Calculated properties

At the PBE+D3(BJ) level, MgBrI (space group P3m1) shows a volume of the conventional unit cell (Z = 1) of 89.80 Å³.
At the SevenNet-0 (machine-learned potential) level, tetragonal RhNi3CuAl5 (space group P4mm, #99) shows a cell volume V (Z = 1) of 126.5 Å³.
According to r²SCAN, HfZrGe2As2 (space group P4mm) has a cell volume of 112.1 Å³ and a number of atoms in the cell of 6.
According to LDA, InSc2N3 (space group P3m1) has a volume of the unit cell of 85.10 Å³ and a number of formula units Z of 1.
According to r²SCAN, monoclinic CaLi4P2 (space group C2/m, #12) has a unit cell volume (14 atoms) of 231.1 Å³.
According to r²SCAN, B82-Zr2Al has a unit-cell volume of 123.4 Å³ and a number of atoms in the cell of 6.
According to Stillinger-Weber (force field), trigonal Cd8Se3Te5 (space group P3m1, #156) has a unit cell volume of 504.5 Å³ and a number of formula units Z of 1.
At the SevenNet-l3i5 (machine-learned potential) level, rhombohedral Ta2VMoC4 (space group R3m, #160) shows a unit-cell volume (hexagonal axes, 24 atoms) of 253.4 Å³ and a volume per atom of 10.56 Å³.
At the PBEsol level, FeTaO2S2 (space group P2/m) shows a conventional cell volume of 87.03 Å³, a number of formula units Z of 1 and a volume per atom of 14.50 Å³.
According to r2SCAN+rVV10, rhombohedral NaCaCl3 (space group R-3, #148) has a volume of the conventional unit cell (hexagonal axes, Z = 6) of 775.8 Å³.
According to PBEsol, orthorhombic NbCrMo4 (space group Cmmm, #65) has a unit cell volume of 180.0 Å³ and a number of formula units Z of 2.
According to r2SCAN+D4, monoclinic ZnN4H8Cl2 (space group C2/m, #12) has a unit-cell volume of 277.8 Å³ and a number of atoms in the cell of 30.
According to r2SCAN+U, rhombohedral LaCeAl2O6 (space group R32, #155) has a volume of the unit cell (hexagonal axes, Z = 3) of 324.9 Å³.
According to r²SCAN, tetragonal Al2Se5 (space group I4/m, #87) has a conventional cell volume of 353.3 Å³ and a number of atoms in the cell of 14.
At the r²SCAN level, monoclinic NaAu4Ga2 (space group P21/c, #14) shows a unit-cell volume (28 atoms) of 512.7 Å³.
According to PET-OMat-S (machine-learned potential), trigonal Sr3Fe2PbO9 (space group P-3m1, #164) has a conventional cell volume (Z = 1) of 197.1 Å³.
At the EAM (force field) level, monoclinic Pt3AgNi4 (space group P2/m, #10) shows a cell volume of 102.6 Å³ and a number of atoms in the cell of 8.
At the PET-OMat-S (machine-learned potential) level, tetragonal Nd2FeNiO6 (space group P4/mmm, #123) shows a unit cell volume (Z = 1) of 115.5 Å³.
According to r²SCAN, tetragonal LuOsSi3 (space group I4mm, #107) has a volume of the unit cell (Z = 2) of 167.7 Å³.
At the r²SCAN level, tetragonal Ca9In4N (space group I4/m, #87) shows a unit-cell volume of 832.2 Å³, a number of formula units Z of 2 and a volume per atom of 29.72 Å³.
According to PBE, rock-salt ZrC (space group Fm-3m) has a unit cell volume of 104.7 Å³, a number of formula units Z of 4 and a volume per atom of 13.08 Å³.
According to r²SCAN, ilmenite-type MnSnO3 (space group R-3) has a cell volume V (hexagonal axes, 30 atoms) of 360.6 Å³.
According to MACE-MPA-0 (machine-learned potential), rhombohedral MgZnS2 (space group R3m, #160) has a volume of the unit cell (hexagonal axes) of 260.4 Å³, a number of formula units Z of 3 and a volume per atom of 21.70 Å³.
According to PBEsol, Hf5TaAg2 (space group P-4m2) has a volume of the unit cell (8 atoms) of 155.2 Å³ and a volume per atom of 19.40 Å³.
According to PBEsol, trigonal Ti3MoAl2 (space group P-3m1, #164) has a conventional cell volume of 93.73 Å³ and a number of atoms in the cell of 6.
According to rev-vdW-DF2, LiIO4 (space group P2/c) has a cell volume of 136.0 Å³, a number of atoms in the cell of 12 and a volume per atom of 11.33 Å³.
According to r²SCAN, tetragonal Mo2TcAlSi5 (space group I4mm, #107) has a volume of the conventional unit cell (18 atoms) of 240.7 Å³ and a volume per atom of 13.37 Å³.
According to r²SCAN, tetragonal Y2Ni4AuGe3 (space group P-4m2, #115) has a volume of the conventional unit cell of 162.3 Å³ and a number of atoms in the cell of 10.
According to r²SCAN, tetragonal VPt (space group P4/mmm, #123) has a cell volume V of 28.40 Å³ and a number of formula units Z of 1.
At the PET-OMat-S (machine-learned potential) level, hexagonal NiCo5Ge3 (space group P63/mcm, #193) shows a unit cell volume (18 atoms) of 209.0 Å³.
At the r²SCAN level, tetragonal AgCuAl (space group I4mm, #107) (remark: doubtful: it relaxed to a cell whose proportions differ from the given one's by over 8%) shows a volume of the conventional unit cell (Z = 2) of 86.10 Å³.
According to r²SCAN, AuAg2Sn (space group P-6m2) has a unit cell volume (Z = 1) of 78.07 Å³.